| compound | symmetry | case | method | remark | result |
|---|---|---|---|---|---|
| rhombohedral Al4C3 | R-3m | Ni on Al's site, site 6c at 0 0 0.29, in the growth that favours it most | r2SCAN with HSE06 band edges | - | defect formation energy at mid-gap 3.10 eV |
| europium(II) tetraborate (EuB₄O₇) | Pmn2₁ | - | r2SCAN and HSE06 | - | frequency of the highest polar LO mode 1342 cm^-1 |
| RuP3 | P-1 | O on P's site, site 2i at 0.18 0.05 0.94 | HSE06 hybrid DFT | further charges may be stable | (0/1+) level relative to the valence band maximum 1.19 eV; (0/1+) level's depth below the conduction band minimum 0.74 eV |
| Rh₂CuAl | P2/m | - | DFT (PBEsol) | doubtful | Fermi-surface average of vF 4.153 10⁵ m/s |
| In2AsP | P-4m2 | O on As's site, in the growth that favours it most | r2SCAN+rVV10 with HSE06 band edges | - | E_form at the VBM (q = +1) 1.01 eV; E_form at the VBM (q = 0) 1.84 eV; E_form at the VBM (q = -1) 2.96 eV |
| TiVGaC | P63mc | spin-orbit: if heavy | r2SCAN meta-GGA | - | ρ(300 K) for 8 nm × 8 nm wire (r2SCAN, SOC-corrected where applicable) 40.1 uOhm cm |
| CaNi4Ga8 | I4/mmm | - | r2SCAN meta-GGA | - | rigidity modulus 67.3 GPa; modulus of elasticity in tension 170 GPa; lateral contraction ratio ν 0.27; density 7.47 g cm⁻³; bulk modulus −V(∂P/∂V) 121 GPa; universal anisotropy index (5G_V/GR + KV/KR − 6) 0.06 |
| MgW₆O₁₂ | R3̄ | temperature: 300 | Boltzmann equation in PET-MAD, on a structure that the potential relaxed and DFT didn't | - | average κL at 300 K (MLIP, BTE) 15.51 W/m-K; maximum directional lattice thermal conductivity κ_lat at T = 300 K (BTE with MLIP force constants) 15.79 W/m-K; smallest eigenvalue of κ_lat (ML potential, phonon BTE, T = 300 K) 14.94 W/m-K; ratio of maximum to minimum directional lattice thermal conductivity at 300 K from the Boltzmann transport equation with a machine learning interatomic potential 1.06; mean lattice contribution to the thermal conductivity at 300 K with all elements monoisotopic (Boltzmann equation, machine-learnt potential) 15.61 W/m-K; mean relative phonon linewidth at 300 K (BTE, machine-learning potential) 1.17 % |
| Li3AsO4 | P-43n | +3% biaxial strain in the (001) plane | HSE06 hybrid DFT | - | calculated band gap 5.9 eV |
| MgVSi2O6 | C2/c | - | r2SCAN+U | - | largest on-site spin moment (sphere-integrated) 2.27 μ_B |
| C₆H₄F₈N₂O₆ | P1̄ | - | HSE06+D3 | - | maximum distance from H to its first-shell neighbors 1.091 Å |
| VSI | P2₁/m | - | r2SCAN+rVV10 | - | number of electrons in occupied 3d states per V atom 3.7; vanadium 3d band centre (filled states only, Fermi level at zero) -1.91 eV; number of electrons in occupied 3p states per S atom 4.6; sulfur 3p band centre (filled states only, Fermi level at zero) -3.80 eV; number of electrons in occupied 5p states per I atom 5.3; iodine 5p band centre (filled states only, Fermi level at zero) -2.31 eV |
| Pr₂(CO₃)₃ | I2₁3 | - | r2SCAN meta-GGA | - | number of electrons in occupied 5d states per Pr atom 1.1; VBM-referenced center of mass of the occupied Pr 5d partial DOS -2.99 eV; number of electrons in occupied 2p states per C atom 1.4; VBM-referenced center of mass of the occupied C 2p partial DOS -5.32 eV; number of electrons in occupied 2p states per O atom 4.7; VBM-referenced center of mass of the occupied O 2p partial DOS -2.56 eV |
| Mg₂RhCuSb₂ | I4̄2d | - | RPBE | - | H adsorption energy (RPBE) -0.25 eV |
| Ti₂Au₂NiCuZn₂ | P4̄m2 | - | HSEsol+SOC | - | calculated band gap 0.0 eV |
| BaSrMg₄Cu₄ | Cmmm | - | r2SCAN meta-GGA | - | average DOS within approximately ±0.4 eV of the Fermi level 0.536 states/eV per atom; ω_max(Γ) of the simulation cell 251.3 cm^-1; enthalpy of mixing ΔH_mix from the I4/mmm end members BaMg₂Cu₂ and SrMg₂Cu₂ 4.023 meV per atom |
| Ti₂ZrMoC₄ | R3m | Sc-on-Zr substitution (Sc_{Zr}), 1 in 4 | DFT (PBEsol) | - | average DOS within approximately ±0.4 eV of the Fermi level 0.268 states/eV per atom |
| AgGeF₅ | C2/c | - | r2SCAN meta-GGA | without LO-TO splitting | highest optical phonon frequency at Γ 645 cm^-1 |
| Sc₃AuO | I4/mcm | - | r2SCAN meta-GGA | - | rigidity modulus 72.1 GPa; modulus of elasticity in tension 180 GPa; lateral contraction ratio ν 0.25; density 6.97 g cm⁻³; bulk modulus −V(∂P/∂V) 121 GPa; universal anisotropy index (5G_V/GR + KV/KR − 6) 0.04 |
| Tl₂PaSn₂S₆ | C2/m | - | r2SCAN+rVV10 | - | reflectance dip wavelength 540 nm; dip reflectance 25 % |
| ordered SrIn₂.₅Al₁.₅ | P4̄m2 | - | r2SCAN meta-GGA | - | number of electrons in occupied 5s states per In atom 1.1; indium 5s band centre (filled states only, Fermi level at zero) -6.04 eV; number of electrons in occupied 5p states per In atom 2.3; indium 5p band centre (filled states only, Fermi level at zero) -3.21 eV; number of electrons in occupied 3p states per Al atom 2.4; aluminum 3p band centre (filled states only, Fermi level at zero) -3.12 eV |
| La2NiPtZn | Cm | - | HSEsol | - | calculated band gap 0.0 eV |
| AgPb4O4Cl | P4/n | (110) surface, ending in Pb over O, from the bulk band edges | HSE06 hybrid DFT | - | surface electron affinity 2.1 eV |
| Si₃C | P3̄m1 | neutral antisite C on the Si sublattice (C_{Si}) (next to 3 C), 32-atom cell, Si-rich | r2SCAN meta-GGA | - | ΔEf 3.7 eV |